First-principles data

According to r2SCAN meta-GGA, Rh<sub>2</sub>VGe (Pmmn) has a n(Rh 4d) per atom summed over filled states of 8.3, a DOS-weighted average of E − E<sub>F</sub> over occupied Rh 4d states of -3.18 eV, a n(V 3d) per atom summed over filled states of 3.8, a DOS-weighted average of E − E<sub>F</sub> over occupied V 3d states of -2.19 eV, a n(Ge 4s) per atom summed over filled states of 1.4 and a DOS-weighted average of E − E<sub>F</sub> over occupied Ge 4s states of -10.06 eV.